First-principles data

formula, symmetry, case, method, result
Y4ZnInO, Cmcm, -, r²SCAN, magnitude of e²qQ/h at the In site 17.1 MHz; highest pure quadrupole resonance frequency of indium 2.65 MHz; Vzz at the O nucleus 3.98 ×10²¹ V/m²; (Vxx − Vyy)/Vzz at the O site 0.01; magnitude of e²qQ/h at the O site 2.46 MHz; highest pure quadrupole resonance frequency of oxygen 0.739 MHz
Fe5Si, Cmmm, "(010) surface, 11.8 Å film", PBEsol, surface energy γ 3.1 J m-2
Na3La2ScSe6, C2/m, -, r²SCAN+rVV10, enthalpy of formation -1.9 eV per atom
Cs3Sr2I2Cl5, I4/mmm, -, r²SCAN+rVV10, volume per atom 40 A^3/atom